Calculated properties

crystal & symmetry & method & density of electronic states at ε$_{F}$ [per eV per atom] \\
\hline
Ni$_{3}$CoTe$_{8}$ & No. 12 & r2SCAN+rVV10 & 0.43 \\
Y$_{2}$AgIn$_{3}$ & No. 156 & DFT-r2SCAN & 0.17 \\
HfTi$_{2}$SnC & No. 123 & DFT-r2SCAN & 0.38 \\
HfRhIrIn & No. 216 & DFT-r2SCAN & 0.71 \\